MgScY (I4mm) was studied in PBEsol, where its computed E_g equals 0.00 eV. Within r2SCAN+rVV10 with HSE06 band edges, single-layer phosphorene on a TiN (110) electrode (remark: the sheet didn't stay whole; this method failed a lab check: a barrier's change between two contacts, against spectra) is found to have a Schottky barrier to the conduction band of 0.434 eV and a Schottky barrier to the valence band of 1.083 eV. godlevskite (Ni9S8) was studied in r2SCAN, where its net spin moment equals 0.00 μB/atom. Within r2SCAN, ReZn5Al (Immm) is found to have a shear modulus G of 70 GPa and a Young's modulus of 179 GPa. Li2HgO2 (I4/mmm) was studied in r2SCAN shifted to the HSE06 gap, where its computed onset–gap separation (E_onset − E_gap) equals 1.19 eV, its photon energy at which the direct absorption coefficient reaches 10 μm⁻¹ equals 3.86 eV, its α at 589 nm (direct transitions only) equals 0.00 per μm and its ideal solar cell efficiency for a 0.5 μm thick absorber with direct absorption only equals 5.6 %. CaMnRhP2 (I-4m2) (uniaxially strained by -0.5% along [100]) was studied in HSE06, where its lowest zone-centre optic mode frequency (negative when imaginary) equals 181.9 cm-1. TlBa2NbO6 (I4/m) was studied in r2SCAN, where its energy above the convex hull equals 0.0 meV per atom, its cohesive energy (E_coh) equals 5.57 eV per atom, its mass density equals 7.42 g cm⁻³ and its SOC-corrected formation energy equals -2.595 eV per atom. Fm-3m Rh(100) on P4/nmm BaHfN2(001) was studied in r2SCAN+rVV10, where its minimum distance across the interface d_min equals 1.96 Å and its dipole-induced potential shift at the interface equals 3.58 eV.